Computed values

Calculations on 237Np Mössbauer spectroscopy of Rb₂NpPu₂S₆ (space group No. 12) with r2SCAN+rVV10 yield a Np IS vs. NpAl₂ of 0.00 mm/s.
Calculations on 237Np Mössbauer spectroscopy of Ba₃MnNpS₆ (space group No. 167) with r2SCAN+rVV10 yield a Np IS vs. NpAl₂ of -3 mm/s.
Calculations on 237Np Mössbauer spectroscopy of Y₂NpN₄ (space group No. 55) with DFT (r2SCAN) yield a Np IS vs. NpAl₂ of -50 mm/s.
With DFT (r2SCAN), we obtain for 237Np Mössbauer spectroscopy of AcNpTiO₆ (space group No. 149) a Np IS vs. NpAl₂ of -38 mm/s.